DFT results

At the DFT-r2SCAN level, F2KO2P [Pnma] shows a unit cell volume (24 atoms) of 369.8 Å³. At the PET-OMat-S (machine-learned potential) level, Mn4TaNbO9 [P3c1] shows a unit cell volume of 366.3 Å³, a number of formula units Z of 2 and a volume per atom of 12.21 Å³. According to PET-MAD-S 1.6 (machine-learned potential), Al2AuGeSr [I4mm] has a conventional cell volume (Z = 2) of 209.6 Å³ and a volume per atom of 20.96 Å³. According to DFT-r2SCAN, Ir2TaTi [P4/mmm] has a unit cell volume (4 atoms) of 61.28 Å³ and a volume per atom of 15.32 Å³.